r2SCAN run on La2ZrFe9 (R-3m) finished: magnetic moment per formula unit = 20.07 μB
r2SCAN+rVV10 run on RhSbSe₂S (Pnma) finished: magnetic moment per formula unit = 0.00 μB
r2SCAN+rVV10 run on NaCuTe (P2₁/m) finished: magnetic moment per formula unit = 0.00 μB
r2SCAN run on HfZr₂Ir (I4̄2m) (remark: the magnetic order is undecided) finished: magnetic moment per formula unit = 0.27 μB
HSE06 run on CdZn₂O₃ (Cc) finished: magnetic moment per formula unit = 0.00 μB
r2SCAN+rVV10 run on C₄H₆O₃ (P2₁/c) finished: magnetic moment per formula unit = 0.00 μB
r2SCAN run on WMnB₄ (R3̄m) finished: magnetic moment per formula unit = 0.00 μB
PBE+U run on Gd₄Sc₅Ag₅Ge₈ (Immm) (remark: another spin order may be lower) finished: magnetic moment per formula unit = 30.6 μB
r2SCAN run on TiRh₈ (I4/mmm) finished: magnetic moment per formula unit = 0.00 μB
r2SCAN run on Cs2Ni(PO4)(OH) (P21/m) (remark: the magnetic order is undecided) finished: magnetic moment per formula unit = 2.0 μB
r2SCAN run on CoCu₇Be₈ (Pm3̄m) finished: magnetic moment per formula unit = 1.22 μB
HSE03 run on Ti₂Rh₂Co₂ZnAl (P4mm) (remark: another spin order may be lower) finished: magnetic moment per formula unit = 1.09 μB
r2SCAN+D4 run on mercury(II) iodide nitrate (Pnma) finished: magnetic moment per formula unit = 0.00 μB
r2SCAN run on Ag22Cd14Zn8S9 (P-4m2) finished: magnetic moment per formula unit = 0.00 μB
rMS-RPBEl run on MnCo₂Pt₈ (C2/m) finished: magnetic moment per formula unit = 9.62 μB
r2SCAN+rVV10 run on Tl₂PbBi₂ (I4mm) finished: magnetic moment per formula unit = 0.00 μB
r2SCAN+rVV10 run on AgBeAuO₄ (Cmme) finished: magnetic moment per formula unit = 0.00 μB
r2SCAN+U+rVV10 run on α-gadolinium molybdate (remark: the magnetic order is undecided) finished: magnetic moment per formula unit = 14.00 μB
r2SCAN+rVV10 run on Hg₂CdZnTe₄ (R3m) finished: magnetic moment per formula unit = 0.00 μB
r2SCAN+rVV10 run on KAg2AsSe4 (I-42m) finished: magnetic moment per formula unit = 0.00 μB
r2SCAN+rVV10 run on alpha-cristobalite gallium phosphate finished: magnetic moment per formula unit = 0.00 μB
r2SCANh run on Zn₂HfGeW₂O₁₂ (Pnc2) finished: magnetic moment per formula unit = 0.00 μB
r2SCAN run on PdRhCo4Pt2 (P2/m) (remark: another spin order may be lower) finished: magnetic moment per formula unit = 9.49 μB
PBE run on Cr2SbBi (P-6m2) (remark: another spin order may be lower) finished: magnetic moment per formula unit = 5.98 μB